According to rVV10, ordered Zr0.5Ti0.5S3 (P-1, #2) has a cell volume per atom of 20 Å³/atom.

According to MACE-MPA-0 (machine-learned potential), Cr1 Nb1 Pt6 (P-6m2, #187) has a cell volume per atom of 16 Å³/atom.